Crystal & Symmetry & Functional & Result \\
\hline
Co10CuNi & Cm & r²SCAN & cell volume (Z = 2) 257.0 Å³ \\
L12 ZrIr3 & Pm-3m & GGA-PBE & volume of the conventional unit cell 62.88 Å³; number of formula units Z 1 \\